Calculations on famatinite Cu<sub>3</sub>SbS<sub>4</sub> (I-42m, no. 121) with r2SCAN+rVV10 yield a unit cell volume (16 atoms) of 305.9 Å³ and a volume per atom of 19.12 Å³. Calculations on Gd1 Li1 O2 (P2<sub>1</sub>/c, no. 14) with PBE yield a unit cell volume of 187.7 Å³ and a number of atoms in the cell of 16.